{"compound": "ilmenite-type MgSnO3", "space_group": "R-3", "system": "at 600 K", "method": "r²SCAN", "median heat-carrier MFP [nm]": 34, "median group velocity of heat-carrying phonons [km/s]": 3.7, "τ_median of heat-conducting phonons [ps]": 8.2}
{"compound": "Ca2O7V2", "space_group": "C2/m, monoclinic", "system": "300 K", "method": "r²SCAN", "median heat-carrier MFP [nm]": 13, "median group velocity of heat-carrying phonons [km/s]": 2.9, "τ_median of heat-conducting phonons [ps]": 4.2}
{"compound": "GaO7SbY2", "space_group": "Imma, orthorhombic", "system": "300 K", "method": "r²SCAN", "median heat-carrier MFP [nm]": 24, "median group velocity of heat-carrying phonons [km/s]": 3.8, "τ_median of heat-conducting phonons [ps]": 6.5}
{"compound": "Ba6PtS5", "space_group": "C2/m, monoclinic", "system": "300 K", "method": "r2SCAN+rVV10", "median heat-carrier MFP [nm]": 74, "median group velocity of heat-carrying phonons [km/s]": 1.8, "τ_median of heat-conducting phonons [ps]": 37}
{"compound": "O6RuSbSn", "space_group": "P42nm, tetragonal", "system": "600 K", "method": "r²SCAN", "median heat-carrier MFP [nm]": 41, "median group velocity of heat-carrying phonons [km/s]": 3.6, "τ_median of heat-conducting phonons [ps]": 9.7}
{"compound": "eitelite C2MgNa2O6", "system": "300 K", "method": "r²SCAN", "median heat-carrier MFP [nm]": 7.7, "median group velocity of heat-carrying phonons [km/s]": 3.4, "τ_median of heat-conducting phonons [ps]": 2.0}
{"compound": "BLa3O9W", "space_group": "P63, hexagonal", "system": "600 K", "method": "r²SCAN", "median heat-carrier MFP [nm]": 2.2, "median group velocity of heat-carrying phonons [km/s]": 2.2, "τ_median of heat-conducting phonons [ps]": 1.4}
{"compound": "Cu6MoSe8Ti", "space_group": "P-42m, tetragonal", "system": "600 K", "method": "r²SCAN", "median heat-carrier MFP [nm]": 43, "median group velocity of heat-carrying phonons [km/s]": 1.8, "τ_median of heat-conducting phonons [ps]": 20}